Simulation summary

Q: What does EAM (force field) give for PdAu₄Al (Amm2, No. 38)?
A: The cell volume (Z = 2) is 198.9 Å³ and the volume per atom is 16.57 Å³.

Task: estimate the r2SCAN result for Ti₂MoZn (P4/mmm, No. 123).
Answer: cell volume 62.68 Å³ and number of formula units Z 1

Q: What does SevenNet-l3i5 (machine-learned potential) give for Ti₄CoIrAl₄ (P1̄, No. 2)?
A: The cell volume is 148.9 Å³ and the number of formula units Z is 1.

Q: What does SCAN give for Tl (Im-3m)?
A: The cell volume is 58.74 Å³ and the number of atoms in the cell is 2.

Task: estimate the PBEsol result for YNi₂Zn (R3̄m, No. 166).
Answer: cell volume (hexagonal axes, 12 atoms) 192.2 Å³

Task: estimate the r2SCAN result for CuAsSe (Pbcn, No. 60).
Answer: cell volume 1541 Å³ and number of formula units Z 24

Q: What does r2SCAN+rVV10 give for TiSb₃C₈N₈H₂₀F₂₄ (P1, No. 1)?
A: The cell volume is 678.4 Å³ and the number of atoms in the cell is 64.

Task: estimate the r2SCAN result for CaAlGe₃ (P3̄m1, No. 164).
Answer: cell volume 898.8 Å³ and number of formula units Z 8

Task: estimate the r2SCAN result for YIr₃P (I4mm, No. 107).
Answer: cell volume 165.7 Å³ and number of atoms in the cell 10

Task: estimate the PET-OMat-S (machine-learned potential) result for AuPd₃In₄ (P3m1, No. 156).
Answer: cell volume (Z = 1) 161.1 Å³

Task: estimate the PET-OMat-S (machine-learned potential) result for ZrNbSi4 (F222).
Answer: cell volume (24 atoms) 375.7 Å³

Task: estimate the PBE result for Li₂ZnSi (F4̄3m, No. 216).
Answer: cell volume (Z = 4) 220.8 Å³

Task: estimate the r2SCAN result for NaYS2 (R-3m).
Answer: cell volume (hexagonal axes) 271.9 Å³ and number of formula units Z 3

Task: estimate the PBEsol result for CsAu(IO3)4 (C2).
Answer: cell volume (36 atoms) 613.1 Å³

Task: estimate the r2SCAN result for ScIn₂Al₂As₅ (R3m, No. 160).
Answer: cell volume (hexagonal axes, Z = 6) 1568 Å³

Task: estimate the PBEsol result for InAlN₂ (P3m1, No. 156).
Answer: cell volume 51.61 Å³ and number of formula units Z 1